* alpha-Zn2V2O7 (C2/c): r2SCAN crystal density 3.95 g/cm3, energy above the convex hull of competing phases -20 meV/atom, cohesive energy Ec 5.17 eV atom⁻¹
* K3Co2F7 (I4/mmm): r2SCAN crystal density 3.56 g/cm3, energy above the convex hull of competing phases 15 meV/atom, cohesive energy Ec 4.17 eV atom⁻¹
* SeBr2Cl2 (P2/c): r2SCAN+rVV10 crystal density 3.56 g/cm3, energy above the convex hull of competing phases 15 meV/atom, cohesive energy Ec 1.98 eV atom⁻¹
* triclinic ZnLiBO₃ (P-1): r2SCAN+rVV10 crystal density 3.80 g/cm3, energy above the convex hull of competing phases 7 meV/atom, cohesive energy Ec 5.31 eV atom⁻¹
* orthorhombic Pt₃K₂Te₄ (Fmmm): r2SCAN+rVV10 crystal density 7.39 g/cm3, energy above the convex hull of competing phases 53 meV/atom, cohesive energy Ec 3.99 eV atom⁻¹
* orthorhombic SnNa₄Sb₃ (Pmm2): PBE crystal density 4.38 g/cm3, energy above the convex hull of competing phases 34 meV/atom, cohesive energy Ec 2.25 eV atom⁻¹, DOS(EF) 0.21 per eV per atom
* trigonal Al₂GdSi₂C₄ (P-3m1): r2SCAN crystal density 5.01 g/cm3, energy above the convex hull of competing phases 149 meV/atom, cohesive energy Ec 5.89 eV atom⁻¹, DOS(EF) 0.10 per eV per atom
* trigonal NaCsAsH (P3m1): r2SCAN+rVV10 crystal density 3.39 g/cm3, energy above the convex hull of competing phases -5 meV/atom, cohesive energy Ec 2.30 eV atom⁻¹